- zinc-blende CdTe (space group F-43m), +1% biaxial strain in the (111) plane: Stillinger-Weber (force field) total energy per atom referenced to zero strain 1.697 meV atom⁻¹, half-trace of the in-plane stress tensor (compression negative) 0.792 GPa
- tetragonal ThRu2Ge2 (space group I4/mmm, no. 139): r2SCAN meta-GGA V/N 18.2 Å³ per atom
- antifluorite Na2S (space group Fm-3m), Ni on Na's site: r²SCAN with HSE06 band edges free-to-bound emission linewidth at 300 K (hole capture in charge state 0) 0.50 eV
- orthorhombic LaNi6Sn6 (space group Immm, no. 71): r2SCAN meta-GGA La 5d PDOS per atom integrated over occupied states 2.7, occupied La 5d band center relative to the Fermi level -3.17 eV, La 4f PDOS per atom integrated over occupied states 0.2, occupied La 4f band center relative to the Fermi level -2.12 eV, Ni 3d PDOS per atom integrated over occupied states 8.9, occupied Ni 3d band center relative to the Fermi level -1.76 eV
- trigonal Pd2Pt3Zn4 (space group P-3m1, no. 164): r2SCAN meta-GGA formation enthalpy -0.54 eV per atom
- cubic Ni4SnSiO8 (space group F-43m, no. 216), UUDD spin arrangement: HSE06 hybrid DFT total magnetic moment per atom 0.00 μB/atom
- SrAgZn (space group Imm2): DFT (PBEsol) longitudinal sound speed in the polycrystalline material 3.359 km/s, v_t (polycrystal) 1.716 km/s, Debye temperature Θ_D from the average sound velocity 199.5 K
- orthorhombic NiPtZn (space group Amm2, no. 38): r2SCAN meta-GGA Ni 3d partial density of states at the Fermi level per eV per Ni atom 0.81, Pt 5d partial density of states at the Fermi level per eV per Pt atom 0.33, Zn 3d partial density of states at the Fermi level per eV per Zn atom 0.011
- ZrN (space group R-3m): r2SCAN meta-GGA total magnetic moment per atom 0.00 μB/atom
- orthorhombic Ca2FeCrO5 (space group Pnma, no. 62): r²SCAN+U highest spin moment in any atom-centred sphere 3.69 μ_B, avg. spin splitting (VBM − 1 eV to VBM) 0.005 eV, avg. spin splitting (CBM to CBM + 1 eV) 0.003 eV, energy change from the most favourable altermagnetic order to the most favourable competing order 6.3 meV per magnetic atom
- tetragonal Pt7InGe2 (space group I4/mmm, no. 139): r2SCAN meta-GGA Ge quadrupolar coupling magnitude 3.47 MHz, Ge NQR frequency ν_NQR (highest line) 0.578 MHz
- InAlS3 (space group R3m): DFT-LDA hole eff. mass (directional harmonic avg.) 2.018 m0
- triclinic MgV4O10 (space group P-1, no. 2): r²SCAN+U theoretical direct-gap volume deformation potential a_V 1.77 eV, logarithmic volume derivative of the magnetic moment 0.12, bulk modulus 55.5 GPa
- monoclinic KBaGdMo3O12 (space group C2, no. 5): r2SCAN meta-GGA principal EFG component V_zz at the K site 1.34 ×10²¹ V/m², η of the EFG at K 0.92, K quadrupolar coupling magnitude 1.96 MHz, K NQR frequency ν_NQR (highest line) 1.11 MHz, principal EFG component V_zz at the Ba site 6.96 ×10²¹ V/m², η of the EFG at Ba 0.90
- orthorhombic Hg4Sn2SiGeAs8 (space group Amm2, no. 38): BEEF-vdW theoretical band gap E_g 0.00 eV
- monoclinic BaIn2P2 (space group P21/m, no. 11): r²SCAN+rVV10 density 5.24 g cm⁻³, energy relative to competing phases -15 meV atom⁻¹, cohesive energy (E_coh) 3.69 eV per atom